formula	symmetry	system	functional	remark	result
C₂Cs₂O₆Pb	R3̄m, rhombohedral	-	r²SCAN	-	distance to the convex hull 31 meV/atom; cohesive energy per atom 5.00 eV per atom; density ρ 5.07 g/cc; heat of formation with spin-orbit effects included -1.652 eV per atom
Re₂S₅TeW	Cm, monoclinic	-	r²SCAN	-	theoretical VBM–CBM gap 0.00 eV
AlMnNb	Imma, orthorhombic	-	r²SCAN	-	EFG Vzz (Nb) -0.70 ×10²¹ V/m²; EFG asymmetry parameter η at the Nb site 0.19; unsigned quadrupole coupling constant (QCC) of Nb 5.38 MHz; highest NQR transition frequency for Nb 0.894 MHz; EFG Vzz (Mn) 1.54 ×10²¹ V/m²; EFG asymmetry parameter η at the Mn site 0.24
CuAu-ordered AlAs₂Ga	-	Al 2p core electrons, reference: aluminium, in space group 225	r²SCAN	-	binding energy with respect to the top of the valence band 72.75 eV; binding energy shift ΔEB 0.05 eV; initial-state shift -0.55 eV; screening correction to the initial-state core-level shift 0.60 eV
InOSr₃	P6₃/mmc, hexagonal	-	r²SCAN+rVV10	-	average QTAIM atomic volume of Sr 21.7 Å^3; average QTAIM atomic volume of In 62.1 Å^3; average QTAIM atomic volume of O 16.0 Å^3
CsBi2Br7	P-1	-	r²SCAN+rVV10	-	V/N 35.8 Å³/atom
Al₂AuPtTi₂	P6̄m2, hexagonal	-	r²SCAN	-	EFG Vzz (Ti) -5.64 ×10²¹ V/m²; EFG asymmetry parameter η at the Ti site 0.00; unsigned quadrupole coupling constant (QCC) of Ti 33.7 MHz; highest NQR transition frequency for Ti 7.21 MHz
Ag₂Au₅Pd₄	P1̄, triclinic	-	r²SCAN	-	plasma frequency ωp 5.68 eV; rms band velocity at the Fermi level 8.50 ×10⁵ m/s; ρ0λ product 13.6 ×10⁻¹⁶ Ω m²; lowest free-carrier plasma energy 5.21 eV; plasma frequency along the direction where it is highest 6.05 eV; electrical resistivity times electron mean free path (ρ·λ) for transport along the best axis 12.2 ×10⁻¹⁶ Ω m²
hexagonal close-packed Ru	-	-	GGA-PBEsol	-	N(E) within ~0.2 eV of EF 0.765 states/eV per atom; mean magnitude of the group velocity on the Fermi surface 6.988 10⁵ m/s
melt-quenched amorphous Ni–Pd–P (40 at.% Ni, 40 at.% Pd and 20 at.% P)	-	-	r²SCAN	a learned potential made the glass	harmonic cV at 500 K 0.335 kJ/(kg K); harmonic cV at 600 K 0.338 kJ/(kg K)
Cl₆GeK₂Zn	R3, rhombohedral	-	r²SCAN+SOC	-	hole eff. mass (directional harmonic avg.) 4.461 m_e
CrHf₂Rh	P4/mmm, tetragonal	-	r²SCAN	-	shear modulus G 76.4 GPa; elastic modulus 198 GPa; lateral contraction ratio ν 0.30; density ρ 12.6 g/cc; bulk modulus B 161 GPa; universal elastic anisotropy (AU) 0.06
Ag₂Al₈Cu₃	Cmmm, orthorhombic	In_{Ag}, 1/4 substitution	r²SCAN	-	substitutional energy 1.25 eV
AlBi₂Ga	R3m, rhombohedral	-	r²SCAN+rVV10	-	Ga c-axis RMS displacement at 298 K 0.130 angstrom; 298 K rms displacement ⟨u_⊥c²⟩^(1/2) of gallium atoms 0.129 angstrom; Al c-axis RMS displacement at 298 K 0.123 angstrom; 298 K rms displacement ⟨u_⊥c²⟩^(1/2) of aluminum atoms 0.124 angstrom; Bi c-axis RMS displacement at 298 K 0.117 angstrom; 298 K rms displacement ⟨u_⊥c²⟩^(1/2) of bismuth atoms 0.117 angstrom
C₄Dy₄Ni₁₃	Cmmm, orthorhombic	-	r²SCAN	-	incompressibility 174 GPa
CuNiS₂	Pmn2₁, orthorhombic	-	r²SCAN	-	volume-normalized absorption cross section of a small nanosphere in water (400–700 nm) 32 μm²/μm³; volume-normalized absorption cross section of a small nanosphere in water (700–1350 nm) 4.9 μm²/μm³
Na2Ag2ThSe4	C2/m	-	r²SCAN+rVV10	-	conduction-band effective mass along b 0.31 m_e; conduction-band effective mass at 6° from [101̄] 0.44 m_e; effective electron mass at 27° to the ab-plane normal 0.82 m_e
Al₇Ni	Fm3̄m, cubic	Sn_{Al} (next to 12 Al), 1/28 substitution	r²SCAN+SOC	-	N(E) within ~0.4 eV of EF 0.400 states/eV per atom
Ca₅F₁₂Li₂	C2/m, monoclinic	-	r²SCAN	-	distance to the convex hull 67 meV/atom; cohesive energy per atom 5.22 eV per atom; density ρ 2.95 g/cc
BiS₂	P2₁, monoclinic	holes	HSE06+SOC	-	maximum power factor per unit relaxation time (PF/τ) at room temperature 20 ×10¹⁰ W/(m K² s); maximum power factor per unit relaxation time (PF/τ) at 600 K 38 ×10¹⁰ W/(m K² s); maximum power factor per unit relaxation time (PF/τ) at 900 K 44 ×10¹⁰ W/(m K² s)
C₃S₃Ta₂V₄	C2/c, monoclinic	-	r²SCAN	-	V/N 12.4 Å³/atom
BaSrPb2O6	I-42m	-	r²SCAN	doubtful: the gap is so narrow that the bands may be inverted	hole eff. mass (directional harmonic avg.) 0.655 m_e
AlO₄P	C2, monoclinic	-	r²SCAN+SOC	-	valence-band spin splitting 0.00 meV; magnitude of the conduction-band spin splitting 0.00 meV
double perovskite Ba2MnWO6	Fm-3m	-	harmonic phonons in HSE06 (as a correction to r²SCAN's, with PBEsol+U's Born charges)	-	HSE06 mean phonon frequency ⟨ω⟩ 293 cm-1; HSE06 zero-point energy 54.6 meV/atom; HSE06 frequency of the lowest cell-doubling zone-boundary mode (imaginary modes shown as negative) 73 cm-1; highest phonon wavenumber from the HSE06 hybrid functional 836 cm-1; 1D u_rms (O, 0 K, HSE06) 0.0611 angstrom; HSE06 mean force constant of O 183 N/m
BeO₄Zn₃	Pmn2₁, orthorhombic	-	r²SCAN	-	effective LO phonon energy ħω_LO 77 meV
Br₆LaRbSr	P3̄1c, trigonal	-	r²SCAN+rVV10	-	unsigned quadrupole coupling constant (QCC) of Sr 6.49 MHz; highest NQR transition frequency for Sr 1.08 MHz; EFG Vzz (La) 0.83 ×10²¹ V/m²; EFG asymmetry parameter η at the La site 0.00; unsigned quadrupole coupling constant (QCC) of La 4.12 MHz; highest NQR transition frequency for La 0.882 MHz
AlB₂GaP₄	Pm, monoclinic	-	GGA-PBEsol	-	lowest q = 0 optical phonon frequency ν_opt (minus sign if imaginary) 76.13 cm-1
Mg4Rh3Ir	R-3m	-	HSEsol	-	N(E) within ~0.2 eV of EF 0.368 states/eV per atom
Mo₅Pt₂Ti	P4̄m2, tetragonal	-	BEEF-vdW	-	E_form -0.20 eV per atom
GaO₁₂P₂STa	Cc, monoclinic	-	r²SCAN	-	distance to the convex hull 10 meV/atom; cohesive energy per atom 5.48 eV per atom; density ρ 3.88 g/cc; heat of formation with spin-orbit effects included -2.268 eV per atom
α-Li₂O₅Te₂	-	-	r²SCAN+rVV10	without LO-TO splitting	highest phonon wavenumber at q = 0 (without LO–TO splitting) 787 cm-1
Ba₂Sb₂Sc	Ibam, orthorhombic	-	r²SCAN+rVV10	-	density of states at the Fermi energy 0.29 per eV per atom